DFT results

Task: estimate the DFT-PBEsol result for Li2RaPbSe4 [I-42m].
Answer: unit-cell volume (Z = 2) 445.2 Å³

Task: estimate the DFT (r2SCAN) result for MgMn2B4 [Immm].
Answer: unit-cell volume 124.5 Å³ and number of atoms in the cell 14

Q: What does DFT-PBEsol give for Zn2SnSiSbP3 [P1]?
A: The volume of the unit cell is 178.5 Å³, the number of formula units Z is 1 and the volume per atom is 22.31 Å³.

Task: estimate the hybrid DFT (HSE06) result for Ni6SiAs [P4/mmm].
Answer: cell volume V (Z = 1) 85.68 Å³

Task: estimate the DFT (r2SCAN) result for Sc2HfPb2N2 [P-3m1].
Answer: volume of the conventional unit cell (Z = 1) 125.4 Å³

Q: What does MACE-MPA-0 (machine-learned potential) give for GaAlAsSb [Pmm2]?
A: The unit cell volume (8 atoms) is 211.1 Å³.

Q: What does DFT (r2SCAN) give for LaWB4 [Pbam]?
A: The cell volume V (48 atoms) is 556.8 Å³ and the volume per atom is 11.60 Å³.

Task: estimate the DFT (r2SCAN) result for Sr2OsIr3 [P6_3/mmc].
Answer: cell volume (Z = 2) 227.0 Å³